compound & symmetry & functional & result \\
\hline
rubidium terbium cadmium telluride RbTbCdTe3 & #63 & r2SCAN+rVV10 and r2SCAN & valence-band Fröhlich constant 1.62; E_bind of the hole polaron 27 meV; effective mass of the hole polaron 0.59 m_e; average ħω_LO 17 meV \\
calcium vanadium nitride Ca2VN3 & #15 & r2SCAN & valence-band Fröhlich constant 1.73; E_bind of the hole polaron 112 meV; average ħω_LO 63 meV \\
barium silver gold oxide Ba4AgAuO6 & #63 & r2SCAN & valence-band Fröhlich constant 2.70; E_bind of the hole polaron 104 meV; effective mass of the hole polaron 1.6 m_e \\
AuSiAs & #5 & r2SCAN & valence-band Fröhlich constant 0.070; E_bind of the hole polaron 1.5 meV; effective mass of the hole polaron 0.22 m_e; average ħω_LO 22 meV \\
Ca(SCN)2 & #15 & r2SCAN & valence-band Fröhlich constant 4.06; E_bind of the hole polaron 145 meV; average ħω_LO 34 meV \\
lithium calcium antimonide LiCaSb & #62 & r2SCAN & valence-band Fröhlich constant 0.651; E_bind of the hole polaron 17 meV; effective mass of the hole polaron 0.31 m_e; average ħω_LO 26 meV \\
rubidium dysprosium zinc telluride RbDyZnTe3 & #63 & r2SCAN+rVV10 and r2SCAN & valence-band Fröhlich constant 1.56; E_bind of the hole polaron 27 meV; effective mass of the hole polaron 0.57 m_e; average ħω_LO 17 meV \\
magnesium cadmium sulfide Mg5CdS6 & #12 & r2SCAN & valence-band Fröhlich constant 1.96; E_bind of the hole polaron 92 meV; effective mass of the hole polaron 1.0 m_e; average ħω_LO 46 meV \\
cubic Na3Sb & - & r2SCAN+rVV10 and r2SCAN & valence-band Fröhlich constant 2.16; E_bind of the hole polaron 40 meV; effective mass of the hole polaron 1.5 m_e; average ħω_LO 18 meV \\